Simulation summary

* Hf2KTe4 (C2/m, #12): r²SCAN+rVV10 VLT (10 nm film) 65 %, hyperbolic spectral bandwidth Δ(ħω) 0.58 eV, mean imaginary part of the interband dielectric function from 800 to 2500 nm 2.9
* YbAg (Pnma): DFT-r2SCAN VLT (10 nm film) 37 %, hyperbolic spectral bandwidth Δ(ħω) 0.00 eV, mean imaginary part of the interband dielectric function from 800 to 2500 nm 49
* N4ScYZr2 (Imma, #74): DFT-r2SCAN VLT (10 nm film) 91 %, hyperbolic spectral bandwidth Δ(ħω) 0.00 eV, mean imaginary part of the interband dielectric function from 800 to 2500 nm 3.4
* Ag5SeF2 (Cm): DFT-r2SCAN VLT (10 nm film) 48 %, hyperbolic spectral bandwidth Δ(ħω) 0.30 eV, mean imaginary part of the interband dielectric function from 800 to 2500 nm 2.0